Computed values

HSE06+D3 gives AgGaP2Se5S in P1 a volume of the conventional unit cell of 235.9 Å³ and a number of atoms in the cell of 10.
r2SCAN predicts that TaHfSi in P3₂12, no. 153 has a unit cell volume (Z = 3) of 158.4 Å³.
r2SCAN gives BaSc₄S₆ in Cmcm, no. 63 a unit cell volume of 919.2 Å³ and a number of formula units Z of 4.
PBE0 gives Ca₃La₂YAg₃F₁₈ in P3, no. 143 a conventional cell volume (27 atoms) of 368.8 Å³ and a volume per atom of 13.66 Å³.
PBEsol predicts that Ag₂GeTe₃ in Imm2, no. 44 has a unit cell volume (12 atoms) of 363.9 Å³ and a volume per atom of 30.32 Å³.
r2SCAN gives Ba₂Ga₄SeS₃Te₄ in Pm, no. 6 a cell volume of 448.2 Å³, a number of formula units Z of 1 and a volume per atom of 32.01 Å³.
PBEsol gives zinc-blende CdSe in F-43m a unit cell volume (Z = 4) of 225.8 Å³.
PET-MAD-S 1.6 (machine-learned potential) gives Zr₅C₂N₃ in R3̄m, no. 166 a cell volume V (hexagonal axes, Z = 3) of 375.7 Å³.
r²SCAN+D4 gives monoclinic samaria a volume of the unit cell of 445.8 Å³, a number of formula units Z of 6 and a volume per atom of 14.86 Å³.
r2SCAN predicts that TaAlSi in P2₁/m, no. 11 has a unit cell volume of 368.9 Å³ and a number of formula units Z of 8.
r2SCAN gives thiospinel copper cobalt sulfide a unit cell volume of 837.8 Å³ and a number of formula units Z of 8.
rev-vdW-DF2 predicts that SbB3N4 in Pmm2 has a cell volume V (8 atoms) of 106.7 Å³ and a volume per atom of 13.34 Å³.
PBEsol predicts that Cs₂SeI₄ in I4/mmm, no. 139 has a unit-cell volume (14 atoms) of 691.9 Å³.
PET-OMat-S (machine-learned potential) predicts that AgCuCoSn in Pmmm has a volume of the conventional unit cell of 61.12 Å³, a number of atoms in the cell of 4 and a volume per atom of 15.28 Å³.
PBEsol gives CoAg₂Cu₂ in Fmmm, no. 69 a unit cell volume of 266.1 Å³ and a number of formula units Z of 4.
LDA gives WMn2Zn in P4/mmm a unit cell volume of 48.81 Å³, a number of atoms in the cell of 4 and a volume per atom of 12.20 Å³.
r2SCAN predicts that Pb₃SnS₂Se₂ in Pmm2, no. 25 has a unit-cell volume (8 atoms) of 222.1 Å³ and a volume per atom of 27.76 Å³.
PBEsol gives ZrCuAl in P-6m2 a unit cell volume of 99.02 Å³ and a number of formula units Z of 2.
PBEsol gives L12 PtCo₃ a conventional cell volume of 46.86 Å³ and a number of atoms in the cell of 4.
PBE predicts that HfMn₄Al₈ in I4/mmm, no. 139 has a unit-cell volume of 367.1 Å³, a number of formula units Z of 2 and a volume per atom of 14.12 Å³.
r2SCAN gives La₅Y₃ in Cmmm, no. 65 a volume of the conventional unit cell of 572.6 Å³ and a number of atoms in the cell of 16.
rev-vdW-DF2 gives Cu2CrSe4 in P-42m a unit cell volume (7 atoms) of 156.5 Å³ and a volume per atom of 22.35 Å³.
r2SCAN predicts that ZrFe4Zn8 in I4/mmm has a unit-cell volume (26 atoms) of 366.6 Å³ and a volume per atom of 14.10 Å³.
MACE-MPA-0+D3(BJ) (machine-learned potential) predicts that α-quartz silicon dioxide in P3₂21, no. 154 has a volume of the conventional unit cell of 113.8 Å³ and a number of formula units Z of 3.
r2SCAN gives RhCoPd2As2 in P-4m2 a cell volume (Z = 1) of 87.86 Å³.
LDA gives CaBiAsO₆ in P312, no. 149 a cell volume (Z = 1) of 113.6 Å³.
Stillinger-Weber (force field) predicts that HgZnS₂ in P6₃mc, no. 186 has a unit cell volume (8 atoms) of 178.5 Å³.
PBEsol predicts that D022 TiAl3 in I4/mmm has a unit cell volume of 124.8 Å³ and a number of atoms in the cell of 8.
LDA predicts that ScTiN in P6̄m2, no. 187 has a unit-cell volume of 79.01 Å³ and a number of atoms in the cell of 6.
r²SCAN+rVV10 predicts that Zr₂GeSiO₈ in I4̄, no. 82 has a conventional cell volume (24 atoms) of 242.6 Å³.
r2SCAN predicts that La8Ir24Al15Sn in Cmm2 has a unit cell volume of 1697 Å³, a number of formula units Z of 2 and a volume per atom of 17.68 Å³.
PBEsol gives niccolite (nickel arsenide) a conventional cell volume of 55.97 Å³ and a number of atoms in the cell of 4.